manganese selenate (MnSeO₄) in Pnma, #62
functional: r2SCAN+U
vibrational contribution to the entropy at 50 K: 11.4 J/(mol K)
vibrational contribution to the entropy at 100 K: 37.2 J/(mol K)
vibrational contribution to the entropy at 200 K: 87.6 J/(mol K)
vibrational contribution to the entropy at 298 K: 128.4 J/(mol K)
vibrational contribution to the entropy at 600 K: 215.4 J/(mol K)
vibrational contribution to the entropy at 1000 K: 287.4 J/(mol K)

Fe₅As in C2/m, #12
functional: DFT (r2SCAN)
formation energy relative to the convex hull: 47 meV/atom
cohesive energy E_c: 4.37 eV/atom
N(E_F): 0.57 per eV per atom
unenhanced Sommerfeld coefficient γ: 7.98 mJ/(mol K²)
ρ: 7.95 g/cm^3

Fr2TcF6 in P-3m1
functional: DFT (r2SCAN)
heat capacity C_v at 50 K: 81.0 J/(mol K)
heat capacity C_v at 100 K: 126.9 J/(mol K)
heat capacity C_v at 200 K: 174.6 J/(mol K)
heat capacity C_v at 298 K: 196.2 J/(mol K)
heat capacity C_v at 600 K: 216.0 J/(mol K)
heat capacity C_v at 1000 K: 221.4 J/(mol K)

Cu3Sn with Zn on 6 of 30 Cu sites
functional: DFT (r2SCAN)
remark: it fails the test of stability
reaction volume change ΔV/V_0 (elements → compound): -7.95 %
energy of formation ΔE_f: 0.0189 eV/atom
formation energy relative to competing phases: 0.077 eV/atom